{"formula": "BN (boron nitride)", "case": "Br hopping between interstitial positions, zinc-blende, q = -1", "xc": "HSE06", "remark": "this method missed its lab check", "ΔE_m for three-dimensional migration [eV]": 4.21}